Crystal & Symmetry & Case & Theory & Result \\
\hline
B$_5$PAs$_3$Sb & R3m & (0001)-plane biaxial strain: +0.5% & TASK & hole eff. mass (directional harmonic avg.) 0.240 m0 \\
K$_4$Be$_3$O$_5$ & C2/c & - & r²SCAN & avg. on-site spring constant k of K 51 N/m; avg. on-site spring constant k of Be 303 N/m; avg. on-site spring constant k of O 223 N/m \\